Calculated properties

## arsenopyrite-type FeSbS, free holes
r2SCAN + SOC results
remark: The undoped crystal's own electrons and holes change the coefficient by 10 μV/K or more up to 10¹⁸ per cm³ at 600 K and up to 10²⁰ at 900 K, and the second set's often at heavier doping and lower temperature too. Those values, of which some even have their sign reversed, hang on the gap, and on giving electrons and holes the same relaxation time. r2SCAN usually makes a gap too narrow
S at carrier concentration 1e+18 cm⁻³ and T = 300 K: 696 uV/K
S at carrier concentration 1e+19 cm⁻³ and T = 300 K: 498 uV/K
S at carrier concentration 1e+20 cm⁻³ and T = 300 K: 307 uV/K
S at carrier concentration 1e+21 cm⁻³ and T = 300 K: 147 uV/K

## Hf2Pt2GaSb (I-42d), electrons
r2SCAN + SOC results
remark: The undoped crystal's own electrons and holes change the coefficient by 10 μV/K or more up to 10¹⁸ per cm³ at 900 K, and the second set's often at heavier doping and lower temperature too. Those values hang on the gap, and on giving electrons and holes the same relaxation time. HSE06 gives these bands a gap of 1.20 eV
S at carrier concentration 1e+18 cm⁻³ and T = 300 K: -534 uV/K
S at carrier concentration 1e+19 cm⁻³ and T = 300 K: -341 uV/K
S at carrier concentration 1e+20 cm⁻³ and T = 300 K: -181 uV/K
S at carrier concentration 1e+21 cm⁻³ and T = 300 K: -56 uV/K

## Tl2HgGeTe4 (I-42m), free holes
r2SCAN + SOC results
remark: The undoped crystal's own electrons and holes change the coefficient by 10 μV/K or more up to 10¹⁹ per cm³ at 300 K, up to 10²⁰ at 600 K and up to 10²⁰ at 900 K, and the second set's often at heavier doping and lower temperature too. Those values, of which some even have their sign reversed, hang on the gap, and on giving electrons and holes the same relaxation time. r2SCAN usually makes a gap too narrow. HSE06 gives these bands a gap of 0.32 eV
S at carrier concentration 1e+18 cm⁻³ and T = 300 K: -57 uV/K
S at carrier concentration 1e+19 cm⁻³ and T = 300 K: 208 uV/K
S at carrier concentration 1e+20 cm⁻³ and T = 300 K: 77 uV/K
S at carrier concentration 1e+21 cm⁻³ and T = 300 K: 47 uV/K

## X2-Sc2SiO5 (C2/c), free holes
r2SCAN + SOC results
S at carrier concentration 1e+18 cm⁻³ and T = 300 K: 738 uV/K
S at carrier concentration 1e+19 cm⁻³ and T = 300 K: 539 uV/K
S at carrier concentration 1e+20 cm⁻³ and T = 300 K: 341 uV/K
S at carrier concentration 1e+21 cm⁻³ and T = 300 K: 139 uV/K

## MgGa2Se2S2 (R-3m), free holes
r2SCAN + SOC results
S at carrier concentration 1e+18 cm⁻³ and T = 300 K: 646 uV/K
S at carrier concentration 1e+19 cm⁻³ and T = 300 K: 449 uV/K
S at carrier concentration 1e+20 cm⁻³ and T = 300 K: 266 uV/K
S at carrier concentration 1e+21 cm⁻³ and T = 300 K: 102 uV/K

## Y3Au3Sb4 (I-43d), conduction electrons
HSE06 + SOC results
S at carrier concentration 1e+18 cm⁻³ and T = 300 K: -403 uV/K
S at carrier concentration 1e+19 cm⁻³ and T = 300 K: -215 uV/K
S at carrier concentration 1e+20 cm⁻³ and T = 300 K: -100 uV/K
S at carrier concentration 1e+21 cm⁻³ and T = 300 K: -31 uV/K

## BaBi2O6 (P-31m), conduction electrons
r2SCAN + SOC results
S at carrier concentration 1e+18 cm⁻³ and T = 300 K: -400 uV/K
S at carrier concentration 1e+19 cm⁻³ and T = 300 K: -210 uV/K
S at carrier concentration 1e+20 cm⁻³ and T = 300 K: -69 uV/K

## PdP2 (C2/c), electrons
r2SCAN + SOC results
remark: The undoped crystal's own electrons and holes change the coefficient by 10 μV/K or more up to 10¹⁸ per cm³ at 600 K and up to 10¹⁹ at 900 K, and the second set's often at heavier doping and lower temperature too. Those values hang on the gap, and on giving electrons and holes the same relaxation time. r2SCAN usually makes a gap too narrow. HSE06 gives these bands a gap of 0.99 eV
S at carrier concentration 1e+18 cm⁻³ and T = 300 K: -423 uV/K
S at carrier concentration 1e+19 cm⁻³ and T = 300 K: -236 uV/K
S at carrier concentration 1e+20 cm⁻³ and T = 300 K: -115 uV/K
S at carrier concentration 1e+21 cm⁻³ and T = 300 K: -42 uV/K

## 15R-ZnS, free holes
HSE06 + SOC results
S at carrier concentration 1e+18 cm⁻³ and T = 300 K: 541 uV/K
S at carrier concentration 1e+20 cm⁻³ and T = 300 K: 169 uV/K
S at carrier concentration 1e+21 cm⁻³ and T = 300 K: 59 uV/K

## Li3SbO4 (P2/c), free holes
r2SCAN + SOC results
S at carrier concentration 1e+18 cm⁻³ and T = 300 K: 758 uV/K
S at carrier concentration 1e+19 cm⁻³ and T = 300 K: 560 uV/K
S at carrier concentration 1e+20 cm⁻³ and T = 300 K: 363 uV/K
S at carrier concentration 1e+21 cm⁻³ and T = 300 K: 177 uV/K

## SrYGa3O7 (Cmm2), conduction electrons
r2SCAN + SOC results
S at carrier concentration 1e+18 cm⁻³ and T = 300 K: -374 uV/K
S at carrier concentration 1e+19 cm⁻³ and T = 300 K: -186 uV/K
S at carrier concentration 1e+20 cm⁻³ and T = 300 K: -56 uV/K

## Ag3PTe4 (Pmn2_1), conduction electrons
HSE06 + SOC results
S at carrier concentration 1e+18 cm⁻³ and T = 300 K: -295 uV/K
S at carrier concentration 1e+19 cm⁻³ and T = 300 K: -179 uV/K
S at carrier concentration 1e+20 cm⁻³ and T = 300 K: -107 uV/K
S at carrier concentration 1e+21 cm⁻³ and T = 300 K: -38 uV/K

## Ba4InNbO8 (Cmmm), free holes
r2SCAN + SOC results
S at carrier concentration 1e+18 cm⁻³ and T = 300 K: 643 uV/K
S at carrier concentration 1e+19 cm⁻³ and T = 300 K: 447 uV/K
S at carrier concentration 1e+20 cm⁻³ and T = 300 K: 268 uV/K
S at carrier concentration 1e+21 cm⁻³ and T = 300 K: 143 uV/K

## NaSn2(PO4)3 (R-3), holes
r2SCAN + SOC results
remark: The holes are so heavy that they may hop rather than move in bands, which the calculation assumes
S at carrier concentration 1e+18 cm⁻³ and T = 300 K: 750 uV/K
S at carrier concentration 1e+19 cm⁻³ and T = 300 K: 552 uV/K
S at carrier concentration 1e+20 cm⁻³ and T = 300 K: 353 uV/K
S at carrier concentration 1e+21 cm⁻³ and T = 300 K: 151 uV/K

## ErAl3(BO3)4 (R32), free holes
r2SCAN + SOC results
remark: The holes are so heavy that they may hop rather than move in bands, which the calculation assumes
S at carrier concentration 1e+18 cm⁻³ and T = 300 K: 811 uV/K
S at carrier concentration 1e+19 cm⁻³ and T = 300 K: 613 uV/K
S at carrier concentration 1e+20 cm⁻³ and T = 300 K: 414 uV/K
S at carrier concentration 1e+21 cm⁻³ and T = 300 K: 214 uV/K

## Na3BiO4 (P2/c), electrons
r2SCAN + SOC results
S at carrier concentration 1e+18 cm⁻³ and T = 300 K: -383 uV/K
S at carrier concentration 1e+19 cm⁻³ and T = 300 K: -194 uV/K
S at carrier concentration 1e+20 cm⁻³ and T = 300 K: -61 uV/K